{"formula": "HfMoWN3", "sg": "Imm2, orthorhombic", "xc": "r²SCAN", "unit cell volume (12 atoms) [Å³]": 134.0}
{"formula": "V2CAs", "sg": "P63/mmc", "xc": "AM05", "unit-cell volume [Å³]": 91.76, "number of atoms in the cell": 8}
{"formula": "CuScS2", "sg": "I-42d, tetragonal", "xc": "HSE", "conventional cell volume [Å³]": 340.3, "number of formula units Z": 4, "volume per atom [Å³]": 21.27}
{"formula": "BaCuCl3", "sg": "P21/c", "xc": "r2SCAN+rVV10", "cell volume [Å³]": 510.8, "number of formula units Z": 4, "volume per atom [Å³]": 25.54}
{"formula": "ScNbO4", "sg": "Cmmm, orthorhombic", "xc": "r²SCAN", "unit cell volume [Å³]": 143.0, "number of atoms in the cell": 12}
{"formula": "EuCo2As2", "sg": "I4/mmm", "xc": "r²SCAN", "volume of the unit cell (Z = 2) [Å³]": 168.2}
{"formula": "Ta3AgAu", "sg": "I4mm", "xc": "SevenNet-l3i5 (machine-learned potential)", "unit cell volume (Z = 2) [Å³]": 182.8}
{"formula": "Li3Al", "sg": "Fm-3m, cubic", "xc": "GGA-PBE", "cell volume V (16 atoms) [Å³]": 269.0}
{"formula": "Ge6Si11", "sg": "R-3m", "xc": "HSE", "volume of the conventional unit cell (hexagonal axes, 102 atoms) [Å³]": 2469}
{"formula": "B2SbAs", "sg": "P-4m2, tetragonal", "xc": "GGA-PBE", "cell volume V (4 atoms) [Å³]": 64.55}
{"formula": "Pt2CdH2", "sg": "I4/mmm", "xc": "r²SCAN", "conventional cell volume [Å³]": 113.3, "number of formula units Z": 2, "volume per atom [Å³]": 11.33}
{"formula": "HfSiS", "sg": "I4/mmm", "xc": "GGA-PBEsol", "cell volume (Z = 4) [Å³]": 194.9}
{"formula": "AgTaSb2Te6", "sg": "P-3m1", "xc": "r2SCAN+rVV10", "unit cell volume (Z = 1) [Å³]": 297.9, "volume per atom [Å³]": 29.79}
{"formula": "Pb2HfTiO6", "sg": "I4mm, tetragonal", "xc": "r²SCAN", "unit cell volume (20 atoms) [Å³]": 267.6}
{"formula": "LuNi2B2C", "sg": "I4/mmm", "xc": "AM05", "conventional cell volume (12 atoms) [Å³]": 123.0}
{"formula": "SrMgAg5", "sg": "I-4m2", "xc": "MACE-MPA-0 (machine-learned potential)", "unit cell volume [Å³]": 301.2, "number of formula units Z": 2}
{"formula": "Ca(SeH)I", "sg": "P63mc, hexagonal", "xc": "r2SCAN+rVV10", "conventional cell volume (8 atoms) [Å³]": 232.6}
{"formula": "Co6Cu2AgAl6", "sg": "Fmmm, orthorhombic", "xc": "GGA-PBEsol", "volume of the unit cell [Å³]": 736.1, "number of atoms in the cell": 60}
{"formula": "ScInN2", "sg": "P4/mmm", "xc": "GGA-PBE", "unit cell volume [Å³]": 49.36, "number of formula units Z": 1, "volume per atom [Å³]": 12.34}
{"formula": "MgHgSe2", "sg": "P3m1", "xc": "DFT-LDA", "unit-cell volume [Å³]": 107.2, "number of formula units Z": 1, "volume per atom [Å³]": 26.80}
{"formula": "HfTaTi2N4", "sg": "Pmm2", "xc": "HSE", "cell volume [Å³]": 81.58, "number of atoms in the cell": 8, "volume per atom [Å³]": 10.20}
{"formula": "CuSbTe3", "sg": "Cmc21, orthorhombic", "xc": "r²SCAN", "volume of the unit cell [Å³]": 625.5, "number of formula units Z": 4}
{"formula": "WPI", "sg": "P63mc", "xc": "r2SCAN+rVV10", "cell volume V (Z = 2) [Å³]": 125.3}
{"formula": "CsFeO2", "sg": "P212121, orthorhombic", "xc": "HSE", "unit cell volume (Z = 4) [Å³]": 300.2}